| crystal | space group | theory | electronic density of states at the Fermi level N(E$_F$) [per eV per atom] |
|---|---|---|---|
| CuVO3 | Im-3 | r2SCAN | 0.27 |
| SrMgAuGa2 | Imm2 | r2SCAN | 0.40 |
| CaRu3B2 | P6/mmm | r2SCAN | 0.66 |
| IrRh$_2$V | Cmcm, No. 63 | r2SCAN | 0.48 |
| MgGa | Pmma | r2SCAN | 0.29 |
| Ti$_3$SbN | C2/m, No. 12 | r2SCAN | 0.56 |
| Al$_2$CuRh$_4$Sc | P4/mmm, No. 123 | r2SCAN | 0.37 |
| AlHf$_3$Sc$_2$ | Cmmm, No. 65 | r2SCAN | 1.02 |
| La2Pd4AuAs3 | P-4m2 | r2SCAN | 0.46 |
| CuPdLa | P$\bar{6}$m2, No. 187 | r2SCAN | 0.60 |
| Zr$_4$GeTe$_5$ | C2/m, No. 12 | r²SCAN+rVV10 | 0.40 |
| Ga$_2$PtIrCa | P4/nmm, No. 129 | r2SCAN | 0.37 |
| ordered SrAg$_3$In$_{0.5}$Ga$_{0.5}$ | C2/m, No. 12 | r2SCAN | 0.31 |
| CuPd$_{14}$Te | Amm2, No. 38 | r2SCAN | 1.15 |
| Ta4GeC2S | P-6m2 | r2SCAN | 0.38 |
| Al$_2$Ga$_2$Ag$_7$ | Imm2, No. 44 | r2SCAN | 0.25 |
| Ba6Zn2N | P21/c | r2SCAN | 0.40 |
| RhCrTaTi | P4mm, No. 99 | r2SCAN | 0.38 |
| Pd$_5$Ge | C2/m, No. 12 | r2SCAN | 0.54 |
| PtNi | P1, No. 1 | r2SCAN | 0.84 |
| FeVSi | Pnma, No. 62 | r2SCAN | 0.52 |
| La6Zn23Ge | Fm-3m | r2SCAN | 0.37 |
| Rh$_2$Mg | Cm, No. 8 | r2SCAN | 0.81 |
| InPd$_4$Ta | C2/m, No. 12 | r2SCAN | 0.54 |